With r²SCAN, we obtain for TaW8 [I4/mmm] a Ta 5d projected DOS at the Fermi level (states/eV per Ta atom) of 0.30 and a W 5d projected DOS at the Fermi level (states/eV per W atom) of 0.29.
With r²SCAN, we obtain for LiY5S6 [C2/m] a minimum Li–S interatomic distance of 2.68 Å and a minimum Y–S interatomic distance of 2.74 Å.
With r2SCAN+U, we obtain for PbCuTe2O7 [Pbcm] a tellurium 5s occupation number per atom of 1.0, a normalized first moment of the occupied Te 5s projected density of states about the VBM of -8.98 eV, a tellurium 5p occupation number per atom of 1.6, a normalized first moment of the occupied Te 5p projected density of states about the VBM of -4.98 eV, an oxygen 2p occupation number per atom of 5.0 and a normalized first moment of the occupied O 2p projected density of states about the VBM of -2.77 eV.
With r²SCAN, we obtain for Ni2CrS4 [Imma] a magnetisation μ_0M of 0.22 T and a spin polarization P at the Fermi energy of 69 %.
Calculations on substitutional Br on the Se site in TmAgSe2 [P2_12_12_1] (site 4a at 0.23 0.58 0.73) with HSE06 (remark: 4f levels left out) yield a (+/0) charge transition level above the VBM of 2.01 eV and a (+/0) charge transition level below the CBM of 0.04 eV.
With PBEsol, we obtain for Pb substituting for In in Y6PtIn2 [P-62m] (1 in 6) a substitution energy E_sub of -0.34 eV.
Calculations on NaHgAs [Pnma] with r²SCAN yield a ΔE_f of -0.33 eV per atom.
Calculations on TlSr2NbO6 [P2_1/c] with r2SCAN shifted to the HSE06 gap yield an index of refraction at 589 nm for light polarized 53° from the c-axis of 2.21, a real part of the refractive index at 589 nm with the electric field 18° off the a axis of 2.22 and an index of refraction for b-polarized light (589 nm) of 2.22.
With r²SCAN, we obtain for BT2(010) [C2] an E_surf of 0.94 J m⁻².
Calculations on Mg3Rh2PdSn3 [P-62m] with r²SCAN yield a real permittivity ε′ at 633 nm of -3.9 and an imaginary part of the dielectric constant at a wavelength of 633 nm of 16.
With r²SCAN, we obtain for LaPdAuIn [R3m] a mean atoms-in-molecules (AIM) basin volume for La of 21.9 Å³, a mean atoms-in-molecules (AIM) basin volume for Pd of 22.9 Å³, a mean atoms-in-molecules (AIM) basin volume for Au of 26.9 Å³ and a mean atoms-in-molecules (AIM) basin volume for In of 21.1 Å³.
Calculations on vacancy-ordered double perovskite cesium hexachlorotellurate(IV) with r2SCAN and r2SCAN+rVV10 yield a high-frequency dielectric constant ε_∞ of 3.30, an ionic dielectric constant ε_ion of 3.13, a refractive index of 1.82, a refractive index anisotropy (Δn) of 0.000, a sub-gap reflectivity R of 0.084 and an electronic polarisability of 28.9 Å³ per formula unit.
Calculations on OsAl2(101) on a MgAl2C2(0001) substrate with r2SCAN+rVV10 yield a work per unit area to separate the interface into two free surfaces of 2.28 J m⁻², a minimum atom–atom distance between film and substrate of 2.08 Å and an interfacial dipole shift of 0.93 eV.
With r²SCAN, we obtain for MgAu6Zn6 [P6/mmm] a mean atoms-in-molecules (AIM) basin volume for Mg of 6.5 Å³, a mean atoms-in-molecules (AIM) basin volume for Au of 22.4 Å³ and a mean atoms-in-molecules (AIM) basin volume for Zn of 11.7 Å³.
Calculations on RhPtZnGa [Pmmm] with r²SCAN yield an elastic tensor component C44 of 106 GPa, an elastic tensor component C55 of 88.5 GPa and an elastic tensor component C66 of 97.5 GPa.
With r2SCAN+rVV10, we obtain for Ca2PbSe3 [Immm] an electron effective mass along [010] of 0.086 m_0, an a-axis electron effective mass of 1.0 m_0 and an electron effective mass along c of 1.1 m_0.
With HSE06, we obtain for N on O's site next to Zr on La's site in hexagonal La2O3 [P-3m1] (remark: the host may rearrange around N_O–Zr_La(+5); N_O–Zr_La(+5) may not be converged) a magnetic moment (q = +5) of 1 μB.
Calculations on substitutional N on the O site in KTP-type RTP (site 4a at 0.11 0.81 0.53) with r2SCAN with HSE06 band edges yield a no-phonon line energy for electron trapping by the defect in charge state 0 of 2.43 eV, a reorganisation energy λ for electron capture by a centre of charge 0 of 1.37 eV, a mean phonon energy ħω for electron capture at q = 0 of 75 meV, a lower bound on the HR factor for electron capture at charge 0 of 18.4, a classical ΔE_b for nonradiative electron capture at charge 0 of 0.20 eV and a luminescence peak if a centre of charge 0 captures an electron radiatively of 1.06 eV.
With revPBE, we obtain for orthorhombic aluminium tungstate a highest phonon frequency as q → 0 including the nonanalytic term of 1008 cm^-1.
With PBE+U, we obtain for corundum-type vanadium trioxide (remark: in its own antiferromagnetic order) a net spin moment of 0.00 μB per atom.
With r²SCAN, we obtain for strontium monofluorophosphate [P2_1/c] a B/G of 1.79, a longitudinal wave velocity of 5.22 km/s, a S-wave velocity V_S of 2.95 km/s, a mean sound velocity v_m of 3.29 km/s, a Θ_D of 409 K and a lower limit of lattice thermal conductivity of 1.1 W/(m K).
Calculations on CdInAlSe3Te [P1] with r²SCAN yield a hole eff. mass (directional harmonic avg.) of 0.352 m_0.
Calculations on a Ga vacancy defect in Sc3Ga5O12 [Ia-3d] (site 24d at 0.38 0 0.25) with HSE06 yield a (3+/2+) charge transition level above the VBM of 1.19 eV, a (3+/2+) charge transition level below the CBM of 4.25 eV, a (2+/+) charge transition level above the VBM of 1.58 eV, a (2+/+) charge transition level below the CBM of 3.87 eV, a (+/3−) charge transition level above the VBM of 2.23 eV and a (+/3−) charge transition level below the CBM of 3.21 eV.
Calculations on substitutional F on the S site in La3MgAlS7 [P6_3] (site 6c at 0.1 0.58 0.27) with r2SCAN with HSE06 band edges (remark: further charges may be stable) yield a (+/−) charge transition level above the VBM of 3.02 eV and a (+/−) charge transition level below the CBM of 0.35 eV.